Simulation summary

Crystal & Space group & System & Theory & Remark & Result \\
\hline
CsSSeY & P6$_3$mc, no. 186 & - & r2SCAN+rVV10 & - & m*$_{DOS}$ (electrons) 1.2 mₑ; conduction-band effective DOS at 300 K 3.3e+19 cm^-3; energy of the next conduction band above the lowest one 0.29 eV; hole effective mass m$_h$* 1.1 mₑ; m$_{dh}$* 3.4 mₑ; effective density of states in the valence band at 300 K 1.6e+20 cm^-3 \\
As$_4$Fe$_2$Hf$_3$Pd$_2$ & Pm, no. 6 & - & r2SCAN & - & net magnetization 0.38 μB per atom \\
CrGeKSe$_3$ & P2$_1$/m, no. 11 & - & r2SCAN+rVV10 & - & electron effective mass along b 0.57 mₑ; m$_e$* at 17° from [101] 0.61 mₑ; m$_e$* at 4° from [10−1] 2.5 mₑ \\
SrCaB$_5$O$_9$Cl·H$_2$O & P1, no. 1 & - & r2SCAN & - & minimum hydrogen–oxygen bond distance d$_{min}$ 0.98 Å; minimum boron–oxygen bond distance d$_{min}$ 1.35 Å; minimum hydrogen–chlorine bond distance d$_{min}$ 2.25 Å; minimum calcium–oxygen bond distance d$_{min}$ 2.39 Å; minimum strontium–oxygen bond distance d$_{min}$ 2.52 Å \\
Mo$_7$Ta & Cmmm, no. 65 & - & r2SCAN & - & real part of the dielectric function at 633 nm 0.08; imaginary part of the relative permittivity at 633 nm 29 \\
AlCr$_2$N & P6$_3$/mmc, no. 194 & - & HSEsol & - & net magnetization 1.25 μB per atom \\
aluminum nitride & - & substitutional Hf impurity at the Al site paired with a substitutional Be impurity at the Al site (Hf$_{Al}$–Be$_{Al}$) & HSE06 & - & E$_{bind}$ (> 0 is attractive) for (Be$_{Al}$–Hf$_{Al}$)$^{•}$ formed from Be$_{Al}^{×}$ + Hf$_{Al}^{•}$ 0.19 eV; E$_{bind}$ (> 0 is attractive) for (Be$_{Al}$–Hf$_{Al}$)$^{×}$ formed from Be$_{Al}$′ + Hf$_{Al}^{•}$ 0.74 eV; E$_{bind}$ (> 0 is attractive) for (Be$_{Al}$–Hf$_{Al}$)′ formed from Be$_{Al}$′ + Hf$_{Al}^{×}$ 0.30 eV \\
CdPb$_2$SnTe$_4$ & P4mm, no. 99 & - & PET-OMat-S (machine-learned potential) & without LO-TO splitting & maximum zone-center phonon frequency (no LO-TO splitting) 117 cm⁻¹ \\
Nb$_2$Te$_4$V & C2/m, no. 12 & - & r2SCAN & - & incompressibility 66 GPa \\
Cu2InBTe4 & I-4, no. 82 & - & r2SCAN & - & E$_f$ -0.10 eV/atom \\
La$_6$ScSe$_8$ & Fm-3m, no. 225 & - & r2SCAN+rVV10 & - & La 5d partial density of states at the Fermi level per eV per La atom 0.68; La 4f partial density of states at the Fermi level per eV per La atom 0.16; Sc 3d partial density of states at the Fermi level per eV per Sc atom 1.62; Se 4p partial density of states at the Fermi level per eV per Se atom 0.055 \\
GeTiZr & Ima2, no. 46 & - & PBEsol & - & E$_f$ -0.68 eV/atom \\